First-principles data

| formula | symmetry | method | remark | result |
|---|---|---|---|---|
| MnPt2AsF3 | P-1 | r2SCAN+rVV10 | - | density 8.46 g/cm³ |
| Ti2Ge3Si | #20 | DFT (r2SCAN) | - | density 6.16 g/cm³; energy above competing phases 77 meV/atom; cohesive energy 4.69 eV/atom; states at Fermi level 0.35 per eV per atom |
| TcNa2O4F | #141 | DFT (r2SCAN) | - | density 2.92 g/cm³; energy above competing phases 42 meV/atom; cohesive energy 4.61 eV/atom |
| CoMgSb2 | #166 | r2SCAN+rVV10 | - | density 6.48 g/cm³; energy above competing phases 240 meV/atom; cohesive energy 3.13 eV/atom; states at Fermi level 0.43 per eV per atom |
| BaCu2Te2 | Pnma | r2SCAN+rVV10 | - | density 6.81 g/cm³; energy above competing phases 16 meV/atom; cohesive energy 3.97 eV/atom |
| InMn6Mo2WTi2 | #71 | DFT (r2SCAN) | - | density 8.42 g/cm³; cohesive energy 4.12 eV/atom; states at Fermi level 0.744 per eV per atom |
| WYN2 | #62 | DFT (r2SCAN) | - | density 10.43 g/cm³; energy above competing phases -2 meV/atom; cohesive energy 6.67 eV/atom; states at Fermi level 0.06 per eV per atom |
| ZnMg3Te4 | #121 | DFT (r2SCAN) | - | density 4.14 g/cm³; energy above competing phases 12 meV/atom; cohesive energy 2.88 eV/atom |
| Al0.45Si0.3Y0.25O1.65 glass | - | r2SCAN+rVV10 | a learned potential made the glass | density 3.47 g/cm³ |
| HfMnNi6 | P63/mmc | DFT (r2SCAN) | - | density 10.17 g/cm³; energy above competing phases 82 meV/atom; cohesive energy 4.96 eV/atom; states at Fermi level 0.45 per eV per atom |
| TlFeO4C | #189 | r2SCAN+U | - | density 6.11 g/cm³; energy above competing phases 117 meV/atom |
| PtNiCo2N | #123 | DFT (r2SCAN) | - | density 11.7 g/cm³ |
| IrRbS2 | #166 | DFT (r2SCAN) | - | density 6.73 g/cm³; energy above competing phases -26 meV/atom; cohesive energy 4.28 eV/atom |
| VNb2N3 | #189 | DFT (r2SCAN) | - | density 7.09 g/cm³; cohesive energy 6.61 eV/atom; states at Fermi level 0.201 per eV per atom |
| C4H12Br4FeAs | #216 | HSE06+D3 | - | density 2.435 g/cm³; mean distance to the nearest neighbour 1.411 Å; lattice constant a 11.17 Å; mean distance from the As site to its 4 nearest neighbours 1.908 Å |
| Ga4PBi3 | #160 | DFT (r2SCAN) | - | density 6.727 g/cm³; mean distance to the nearest neighbour 2.597 Å; lattice constant a 4.336 Å; lattice constant c 42.61 Å; mean distance from the P site to its 4 nearest neighbours 2.523 Å |